crystal & space group & case & functional & remark & result & experiment \\
\hline
lanthanum nickel germanide La2Ni3Ge & P-6m2 & - & DFT-r2SCAN & - & net magnetic moment 0.08 μB/atom & - \\
barium calcium aluminum phosphide Ba2CaAl2P4 & C2/m & phosphorus-site vacancy (VP), 4i, frac. coords. 0.47 0 0.25, growth conditions minimizing the defect's E_form & r²SCAN+rVV10 with HSE06 band edges & further charges may be stable & formation energy with Fermi level in mid gap 0.24 eV & - \\
rhombohedral bismuth triiodide & - & free holes & HSE06 + spin-orbit coupling & - & highest power factor over relaxation time (300 K) 15 ×10¹⁰ W/(m K² s); highest power factor over relaxation time (600 K) 18 ×10¹⁰ W/(m K² s); highest power factor over relaxation time (900 K) 19 ×10¹⁰ W/(m K² s) & - \\
barium actinium gallium oxide BaAcGaO4 & I4mm & - & r²SCAN+D3(BJ) & - & formation energy -2.97 eV/atom & - \\
Sr2InRhO5 & Cmc21 & - & DFT-r2SCAN & - & gap slope with pressure -4.9 meV/GPa; calculated gap slope with log volume 0.40 eV; hydrostatic bulk modulus 82.6 GPa & - \\
ErNiGa & Pnma & - & DFT-r2SCAN & - & plasma energy 3.7 eV; root mean square Fermi speed 0.41 ×10⁶ m/s; states of both spins at Fermi level 0.53 per eV per atom; electron phonon coupling lambda 0.50; transport electron phonon coupling 0.49; phonon energy below which half of the transport coupling lies 11 meV & - \\
Ruddlesden-Popper Al2Sm2SrO7 & - & - & DFT-r2SCAN & - & highest polar longitudinal frequency 776 cm-1 & - \\
BaFe2P2O7F2 & Pmmn & absolute temperature 300 K & r²SCAN+U & - & lattice thermal conductivity (a) 1.8 W/(m K); lattice thermal conductivity (b) 2.0 W/(m K); lattice thermal conductivity (c) 2.0 W/(m K) & - \\
silver cadmium tin telluride Ag2CdSnTe4 & I-42m & - & DFT (LDA) & - & formation energy -0.02 eV/atom & - \\
Ba4Ni & Pm-3m & - & HISS & without LO-TO splitting & highest zone-center phonon frequency 90 cm-1 & - \\
Co2FeAl intermetallic & Fm-3m & - & DFT-r2SCAN & - & volume 11.3 Å³/atom & - \\
YScO4 & Cm & carbon substituting for oxygen (CO), 2a site (0.78, 0, 0.66), in equilibrium with the host's decomposition products & r²SCAN with HSE06 band edges & - & formation energy with Fermi level in mid gap 9.02 eV & - \\
ScTi3 intermetallic & Cmcm & - & DFT-r2SCAN & - & shear modulus 52.2 GPa; Young's modulus 133 GPa; Poisson ratio 0.27; density 4.16 g/cm³; hydrostatic bulk modulus 96.6 GPa; universal anisotropy index 0.03 & - \\
silver cadmium gallium telluride AgCd2GaTe4 & I-42m & - & derived from AMSET without the carriers' screening of phonons (r²SCAN's bands fitted to HSE06's, with spin-orbit coupling), and from the phonons' Boltzmann equation (r²SCAN+rVV10) & - & peak figure of merit with holes at 900 K for the lattice scaled from 300 K 1.40 & - \\
chromium(III) fluoride & P4/mbm & - & DFT-HSE06 & - & electronic permittivity 2.40; refractive index 1.55; birefringence 0.002; reflectance below the gap 0.046; electronic polarisability 3.98 Å³ per formula unit & CrF3 (R-3c): refractive index = 1.582 (at 589 nm, greatest principal value) \\
La2Zn3In2 & C2/m & - & DFT-r2SCAN & - & interband ε2 (0.5 eV) 58; interband ε2 (0.75 eV) 37; interband ε2 (1 eV) 29; interband ε2 (1.25 eV) 30; interband ε2 (1.5 eV) 25; interband ε2 (2 eV) 24 & - \\